First-principles data

| compound | space group | functional | remark | heat of formation [eV per atom] | measured |
|---|---|---|---|---|---|
| La2PdO2 | I4/mmm | vdW-DF2 | doubtful: it includes the strain energy of another functional's geometry | -2.84 | - |
| Y2Pd2Al | Immm | r²SCAN | - | -0.89 | - |
| Mn2MoF7 | C2221 | r2SCAN+U | - | -2.87 | - |
| Sc5BiSe4 | Immm | r2SCAN+SOC | - | -1.59 | - |
| Ti4GaAsN2 | P-6m2 | r²SCAN | - | -1.35 | - |
| BaNi3P3 | Pm-3n | r²SCAN | - | -0.72 | - |
| Ca11AlBi9 | Iba2 | r2SCAN+rVV10 | - | -1.01 | - |
| CrMoSe4 | P-6m2 | r2SCAN+rVV10 | - | -0.65 | - |
| C15 PuRh2 | - | SOGGA | - | -0.56 | formation enthalpy -0.62 eV/atom (298 K, Knudsen effusion mass spectrometry) |
| ZrGe2N4 | Cc | SevenNet-0 (machine-learned potential) | - | -0.45 | - |
| Ba5NbN5 | Pbcm | r²SCAN | - | -0.99 | - |
| WNi2 | Immm | r²SCAN | - | -0.04 | - |
| C17H13BF2N2O | P-1 | r2SCAN+rVV10 | - | -0.32 | - |
| SrAg2PdF6 | P21/c | r²SCAN | - | -2.12 | - |
| Bi4Si3O12 | I-43d | PBEsol | - | -2.11 | - |
| Sc7Al | Fm-3m | r²SCAN | - | -0.04 | - |